With PBEsol, we obtain for hexagonal AlAuV (P6<sub>3</sub>/mmc, no. 194) (remark: not the ground state) a unit cell volume of 90.34 Å³, a number of atoms in the cell of 6 and a volume per atom of 15.06 Å³.
Calculations on AlB2-type B<sub>2</sub>Nb with r2SCAN yield a volume of the unit cell (3 atoms) of 27.68 Å³.
Calculations on Ru4PtAl5 (P4/mmm) with r2SCAN+rVV10 yield a unit cell volume of 133.4 Å³ and a number of atoms in the cell of 10.
With EAM (force field), we obtain for hcp Ag a unit cell volume (2 atoms) of 34.20 Å³.